First-principles data

MgRh₂SnO₆ in R3 was studied in HSE06, where its electronic contribution to the dielectric constant equals 5.86, its refr. index equals 2.42, its birefringence Δn equals 0.038, its R (below E_g) equals 0.172 and its electronic polarizability volume equals 16.1 Å³ per formula unit.

Within r2SCAN, Ag2ZrTeO6 in R-3 is found to have an electronic contribution to the dielectric constant of 4.84, a vibrational part of the static dielectric constant of 16.9, a refr. index of 2.20, a birefringence Δn of 0.031, a R (below E_g) of 0.141 and an electronic polarizability volume of 16.5 Å³ per formula unit.

NaHSO4·H2O in Cc was studied in HSE06, where its electronic contribution to the dielectric constant equals 2.10, its refr. index equals 1.45, its birefringence Δn equals 0.045, its R (below E_g) equals 0.034 and its electronic polarizability volume equals 6.82 Å³ per formula unit. In the lab, it shows a refractive index of 1.46 (at 589 nm, middle principal value, 298 K).

Within HSE06, chromium oxybromide in Pmmn is found to have an electronic contribution to the dielectric constant of 4.53, a refr. index of 2.13, a birefringence Δn of 0.305, a R (below E_g) of 0.130 and an electronic polarizability volume of 6.74 Å³ per formula unit.

Within r2SCAN and r2SCAN+rVV10, PrBr3 in P63/m is found to have an electronic contribution to the dielectric constant of 4.27, a vibrational part of the static dielectric constant of 4.35, a refr. index of 2.07, a birefringence Δn of 0.087, a R (below E_g) of 0.121 and an electronic polarizability volume of 15.1 Å³ per formula unit.

Within r2SCAN and r2SCAN+rVV10, Si₂Te₃S in Cm is found to have an electronic contribution to the dielectric constant of 6.21, a vibrational part of the static dielectric constant of 1.30, a refr. index of 2.49, a birefringence Δn of 0.626, a R (below E_g) of 0.183 and an electronic polarizability volume of 29.9 Å³ per formula unit.

O3-type sodium chromium disulfide was studied in HSE06, where its electronic contribution to the dielectric constant equals 6.25, its refr. index equals 2.50, its birefringence Δn equals 0.568, its R (below E_g) equals 0.184 and its electronic polarizability volume equals 10.9 Å³ per formula unit.

K₅Nb(CN)₈ in I4̄ was studied in HSE06, where its electronic contribution to the dielectric constant equals 2.78, its refr. index equals 1.67, its birefringence Δn equals 0.037, its R (below E_g) equals 0.063 and its electronic polarizability volume equals 34.2 Å³ per formula unit.

Within r2SCAN and r2SCAN+rVV10, HgCd₂Te₃ in Cmc2₁ is found to have an electronic contribution to the dielectric constant of 8.72, a vibrational part of the static dielectric constant of 4.16, a refr. index of 2.95, a birefringence Δn of 0.021, a R (below E_g) of 0.244 and an electronic polarizability volume of 35.8 Å³ per formula unit.

Within r2SCAN, rubidium tungstate in C2/m is found to have an electronic contribution to the dielectric constant of 2.54, a vibrational part of the static dielectric constant of 3.66, a refr. index of 1.59, a birefringence Δn of 0.012, a R (below E_g) of 0.052 and an electronic polarizability volume of 11.6 Å³ per formula unit.

Within r2SCAN and r2SCAN+rVV10, LiUO2(PO4)·4H2O in P4/n is found to have an electronic contribution to the dielectric constant of 2.59, a vibrational part of the static dielectric constant of 3.55, a refr. index of 1.61, a birefringence Δn of 0.083, a R (below E_g) of 0.054 and an electronic polarizability volume of 17.5 Å³ per formula unit.

NiCo₅O₁₂ in P1̄ was studied in r2SCAN+U+rVV10 and HSE06, where its electronic contribution to the dielectric constant equals 8.36, its vibrational part of the static dielectric constant equals 3.45, its refr. index equals 2.89, its birefringence Δn equals 1.485, its R (below E_g) equals 0.236 and its electronic polarizability volume equals 30.0 Å³ per formula unit.

copper sulfate in Pnma was studied in PBEsol, where its electronic contribution to the dielectric constant equals 8.36.

Within HSE06, on the structure from r2SCAN+U, CaNdMnTiO₆ in Pc is found to have an electronic contribution to the dielectric constant of 5.00.

Within HSE06, tripotassium sodium diselenate in C2/c is found to have an electronic contribution to the dielectric constant of 2.37, a refr. index of 1.54, a birefringence Δn of 0.014, a R (below E_g) of 0.045 and an electronic polarizability volume of 16.6 Å³ per formula unit.

Within r2SCAN and r2SCAN+rVV10, β-silver cadmium iodide in I4̄2m is found to have an electronic contribution to the dielectric constant of 4.50, a vibrational part of the static dielectric constant of 1.91, a refr. index of 2.12, a birefringence Δn of 0.008, a R (below E_g) of 0.129 and an electronic polarizability volume of 33.0 Å³ per formula unit.

La₃CuSnSe₇ in P6₃ was studied in HSE06, where its electronic contribution to the dielectric constant equals 7.62, its refr. index equals 2.76, its birefringence Δn equals 0.026, its R (below E_g) equals 0.219 and its electronic polarizability volume equals 51.6 Å³ per formula unit.

Within r2SCAN, Ba2HgI6 in P21/c is found to have an electronic contribution to the dielectric constant of 4.59.

Within r2SCAN and r2SCAN+rVV10, Sr₂Hf₃S₈ in C2/m is found to have an electronic contribution to the dielectric constant of 5.70, a vibrational part of the static dielectric constant of 11.5, a refr. index of 2.39, a birefringence Δn of 0.312, a R (below E_g) of 0.168 and an electronic polarizability volume of 47.8 Å³ per formula unit.

LAMOX in P1 was studied in r2SCAN, where its electronic contribution to the dielectric constant equals 4.28, its vibrational part of the static dielectric constant equals 16.3, its refr. index equals 2.07, its birefringence Δn equals 0.097, its R (below E_g) equals 0.121 and its electronic polarizability volume equals 23.4 Å³ per formula unit.

AgPSe2 in P212121 was studied in r2SCAN and r2SCAN+rVV10, where its electronic contribution to the dielectric constant equals 7.74, its vibrational part of the static dielectric constant equals 1.98, its refr. index equals 2.78, its birefringence Δn equals 0.408, its R (below E_g) equals 0.222 and its electronic polarizability volume equals 16.9 Å³ per formula unit.

La5O2NS4 in C2/m was studied in r2SCAN, where its electronic contribution to the dielectric constant equals 5.92, its vibrational part of the static dielectric constant equals 14.0, its refr. index equals 2.43, its birefringence Δn equals 0.097, its R (below E_g) equals 0.174 and its electronic polarizability volume equals 39.5 Å³ per formula unit.

Within r2SCAN and HSE06, brown phase BaNd₂CuO₅ is found to have an electronic contribution to the dielectric constant of 4.44, a vibrational part of the static dielectric constant of 16.2, a refr. index of 2.11, a birefringence Δn of 0.024, a R (below E_g) of 0.127 and an electronic polarizability volume of 16.8 Å³ per formula unit.

Li2Ti3Pd2AuIn3 in I-4m2 was studied in HSEsol, where its electronic contribution to the dielectric constant equals 21.91, its lowest zone-centre optical mode frequency equals 77 cm⁻¹ and its highest phonon frequency at Γ with the non-analytical term correction equals 422 cm⁻¹.